{"compound": "cesium hafnium chloride Cs2HfCl6", "space_group": "#186", "method": "Boltzmann equation in r2SCAN", "⟨Γ/ω⟩ (phonon BTE, r2SCAN, 300 K) [%]": 8.2}
{"compound": "cesium lutetium scandium oxide Cs4LuSc3O8", "space_group": "#19", "method": "Boltzmann equation in r2SCAN", "⟨Γ/ω⟩ (phonon BTE, r2SCAN, 300 K) [%]": 17.1}